Formula  Symmetry  Method  Result
NbSiAs  P4/nmm, tetragonal  r2SCAN  resistivity times mean free path, ρλ (along c) 71.72 10⁻¹⁶ Ω m²
TlGaSSe  P6̄m2, hexagonal  r2SCAN+D4  theoretical smallest direct gap 0.464 eV
LaI₂  P2₁/m, monoclinic  r2SCAN+rVV10  energy of formation -1.61 eV/atom
Ag₂Ga₃  P3̄m1, trigonal  AM05  volume 18.5 Å³/atom